Simulation summary

| crystal | space group | system | method | remark | result |
|---|---|---|---|---|---|
| BaIn4Te7 | Pmn21 | - | r2SCAN+rVV10 | - | n-type DOS effective mass 0.78 m₀; 300 K effective density of conduction-band states NC 1.7e+19 cm^-3; gap to the next-higher conduction band 0.17 eV; effective mass of holes 0.76 m₀; DOS effective mass m*_DOS (holes) 1.6 m₀; effective DOS Nv (T = 300 K) 5e+19 cm^-3 |
| O₆RhSrTe | P-31c | (10-12) surface, terminated by 4 O over RhTe | r²SCAN | - | m_loc of the uppermost Rh sites 0.67 Bohr magnetons |
| NZnZr₆ | P-1 | - | r²SCAN | - | real dielectric function ε1(633 nm) 0.75; ε″(633 nm) 24 |
| Ag₂BrNO₃ | Pnma | silver vacancy defect (Vac(Ag)), 4c (0.26, 0.25, 0.97) | r2SCAN with HSE06 band edges | further charges may be stable; By its imaginary polar vibration the perfect crystal would distort at 0 K, and these numbers are for the undistorted form | (−/0) defect level above the top of the valence band 0.97 eV; (−/0) defect level below the bottom of the conduction band 2.15 eV |